Simulation summary

rhombohedral strontium yttrium silicide Sr₃Y₂Si₃ [No. 166] by r2SCAN → heat of formation -0.42 eV/atom
KLi2Au3P2 [R-3m] by HSE06 (remark: doubtful) → calculated E_g 0.23 eV